{"formula": "CdSiN₂", "sg": "I4̄2d, tetragonal", "xc": "PET-MAD-S 1.6 (machine-learned potential)", "volume of the unit cell [Å³]": 188.1, "number of formula units Z": 4, "volume per atom [Å³]": 11.75}
{"formula": "ordered Hg₀.₅Mg₀.₅Te", "sg": "R3m, rhombohedral", "xc": "PET-OMAD-S (machine-learned potential)", "cell volume V (hexagonal axes, 12 atoms) [Å³]": 407.4}
{"formula": "Y₂O₂Te", "sg": "I4/mmm, tetragonal", "xc": "MACE-MPA-0 (machine-learned potential)", "volume of the conventional unit cell (Z = 2) [Å³]": 192.7}
{"formula": "ordered BaGe₁.₅Sn₀.₅", "sg": "Pmm2, orthorhombic", "xc": "N12", "cell volume (6 atoms) [Å³]": 174.6}
{"formula": "CaMg₂CdO₄", "sg": "Cmmm, orthorhombic", "xc": "vdW-DF2", "volume of the conventional unit cell [Å³]": 203.7, "number of atoms in the cell": 16, "volume per atom [Å³]": 12.73}
{"formula": "Mg₄Sb₂N", "sg": "I4/mmm, tetragonal", "xc": "PET-OMat-S (machine-learned potential)", "unit cell volume (14 atoms) [Å³]": 277.1}
{"formula": "Ba₄N₂ClI", "sg": "C2/m, monoclinic", "xc": "GGA-PBEsol", "remark": "doubtful: it relaxed to a cell whose proportions differ from the given one's by over 8%", "unit cell volume [Å³]": 457.2, "number of formula units Z": 2}
{"formula": "ordered Ti₂In₀.₅Ga₀.₅", "sg": "C2/m, monoclinic", "xc": "AM05", "unit-cell volume (12 atoms) [Å³]": 203.1}